We ran r2SCAN with HSE06 band edges on a Ni_Ge center in trigermanium tetranitride (P31c) (Wyckoff 6c, x = 0.08, y = 0.51, z = 0) (remark: further charges may be stable) and found that its emission width at 300 K (electron capture at charge 0) is 0.48 eV.
When a Co_Ti center in tetragonal lead titanium oxide is calculated with r2SCAN with HSE06 band edges, the emission width at 300 K (hole capture at charge -2) is 0.59 eV.